Calculations on Al₆Ni₆Zr [Immm, orthorhombic] with r2SCAN meta-GGA yield an electric field gradient Vzz at Zr of -4.36 ×10²¹ V/m², a (Vxx − Vyy)/Vzz at the Zr site of 0.11, a size of the Zr NMR quadrupolar coupling CQ of 18.6 MHz and a maximum zirconium nuclear quadrupole resonance (NQR) frequency of 5.56 MHz. With r2SCAN meta-GGA, we obtain for Ta2NbW5 [I4/mmm] an electric field gradient Vzz at Ta of 2.02 ×10²¹ V/m², a (Vxx − Vyy)/Vzz at the Ta site of 0.00, a size of the Ta NMR quadrupolar coupling CQ of 155 MHz, a maximum tantalum nuclear quadrupole resonance (NQR) frequency of 33.2 MHz, an electric field gradient Vzz at Nb of -1.45 ×10²¹ V/m² and a (Vxx − Vyy)/Vzz at the Nb site of 0.00. With r2SCAN meta-GGA, we obtain for F₂SSr₂ [P3̄m1, trigonal] an electric field gradient Vzz at Sr of -1.57 ×10²¹ V/m², a (Vxx − Vyy)/Vzz at the Sr site of 0.00, a size of the Sr NMR quadrupolar coupling CQ of 11.6 MHz, a maximum strontium nuclear quadrupole resonance (NQR) frequency of 1.94 MHz, an electric field gradient Vzz at S of 1.29 ×10²¹ V/m² and a (Vxx − Vyy)/Vzz at the S site of 0.00. Calculations on B₃FeMn [Cmcm, orthorhombic] with r2SCAN meta-GGA yield an electric field gradient Vzz at Mn of 2.50 ×10²¹ V/m², a (Vxx − Vyy)/Vzz at the Mn site of 0.08, a size of the Mn NMR quadrupolar coupling CQ of 20.0 MHz, a maximum manganese nuclear quadrupole resonance (NQR) frequency of 5.98 MHz, an electric field gradient Vzz at Fe of -4.03 ×10²¹ V/m² and a (Vxx − Vyy)/Vzz at the Fe site of 0.49. With r2SCAN meta-GGA, we obtain for NaAuF5 [P-1] an electric field gradient Vzz at Na of 0.63 ×10²¹ V/m², a (Vxx − Vyy)/Vzz at the Na site of 0.19, a size of the Na NMR quadrupolar coupling CQ of 1.58 MHz and a maximum sodium nuclear quadrupole resonance (NQR) frequency of 0.793 MHz. Calculations on Ni₂SnY₂ [P4/mbm, tetragonal] with r2SCAN meta-GGA yield an electric field gradient Vzz at Y of 4.83 ×10²¹ V/m², a (Vxx − Vyy)/Vzz at the Y site of 0.09, an electric field gradient Vzz at Ni of 8.03 ×10²¹ V/m², a (Vxx − Vyy)/Vzz at the Ni site of 0.24, a size of the Ni NMR quadrupolar coupling CQ of 31.5 MHz and a maximum nickel nuclear quadrupole resonance (NQR) frequency of 15.9 MHz. With r2SCAN meta-GGA, we obtain for Os₂Si₂Th [I4/mmm, tetragonal] an electric field gradient Vzz at Th of -36.9 ×10²¹ V/m², a (Vxx − Vyy)/Vzz at the Th site of 0.00, a size of the Th NMR quadrupolar coupling CQ of 2778 MHz, a maximum thorium nuclear quadrupole resonance (NQR) frequency of 833 MHz, an electric field gradient Vzz at Si of 1.88 ×10²¹ V/m² and a (Vxx − Vyy)/Vzz at the Si site of 0.00. Calculations on Ba₃Eu₂N₆Si₂ [C2/c, monoclinic] with r2SCAN meta-GGA yield an electric field gradient Vzz at Eu of 25.9 ×10²¹ V/m², a (Vxx − Vyy)/Vzz at the Eu site of 0.65, a size of the Eu NMR quadrupolar coupling CQ of 566 MHz, a maximum europium nuclear quadrupole resonance (NQR) frequency of 159 MHz, an electric field gradient Vzz at Si of 2.88 ×10²¹ V/m² and a (Vxx − Vyy)/Vzz at the Si site of 0.44. With r2SCAN+rVV10, we obtain for C₆H₄CoN₄O₂ [P2₁2₁2₁, orthorhombic] an electric field gradient Vzz at Co of -8.37 ×10²¹ V/m², a (Vxx − Vyy)/Vzz at the Co site of 0.11, a size of the Co NMR quadrupolar coupling CQ of 85.0 MHz and a maximum cobalt nuclear quadrupole resonance (NQR) frequency of 18.2 MHz. Calculations on C₁₄H₈N₂O₂ [P2₁/c, monoclinic] with r2SCAN+rVV10 yield an electric field gradient Vzz at O of 14.0 ×10²¹ V/m², a (Vxx − Vyy)/Vzz at the O site of 0.28, a size of the O NMR quadrupolar coupling CQ of 8.66 MHz, a maximum oxygen nuclear quadrupole resonance (NQR) frequency of 2.56 MHz, an electric field gradient Vzz at N of -7.93 ×10²¹ V/m² and a (Vxx − Vyy)/Vzz at the N site of 0.01. Calculations on Y4CuIn [C2/c] with r2SCAN meta-GGA yield an electric field gradient Vzz at Cu of -4.41 ×10²¹ V/m², a (Vxx − Vyy)/Vzz at the Cu site of 0.09, a size of the Cu NMR quadrupolar coupling CQ of 23.5 MHz, a maximum copper nuclear quadrupole resonance (NQR) frequency of 11.8 MHz, an electric field gradient Vzz at In of -7.96 ×10²¹ V/m² and a (Vxx − Vyy)/Vzz at the In site of 0.93. With r2SCAN+U, we obtain for TbNi(SO4)(OH)3 [P212121] an electric field gradient Vzz at Ni of 7.13 ×10²¹ V/m², a (Vxx − Vyy)/Vzz at the Ni site of 0.45, a size of the Ni NMR quadrupolar coupling CQ of 27.9 MHz, a maximum nickel nuclear quadrupole resonance (NQR) frequency of 14.4 MHz, an electric field gradient Vzz at S of 1.40 ×10²¹ V/m² and a (Vxx − Vyy)/Vzz at the S site of 0.27.